Compound & Symmetry & System & Functional & Bulk modulus [GPa] \\
\hline
Cs$_3$OAt & P6$_3$/mmc & - & r2SCAN+rVV10 & 12 \\
Ti$_2$W$_2$AlC$_3$ & P-6m2 & - & DFT (PBEsol) & 221 \\
Fe$_5$P$_6$TeO$_{24}$ & P1 & - & r2SCAN+U & 114 \\
PtAgRu$_6$ & P2/m & on the lattice of CoAgRu6 & DFT (PBEsol) & 348 \\